Calculated properties

Q: What does r2SCAN+rVV10 give for Rh₂BaSb (space group R3̄m, rhombohedral)?
A: The reflection dip wavelength λ_dip is 480 nm and the reflectivity at the dip is 41 %.

Q: What does r²SCAN give for Ca2Ga3Ge (space group Cm)?
A: The reflection dip wavelength λ_dip is 580 nm and the reflectivity at the dip is 49 %.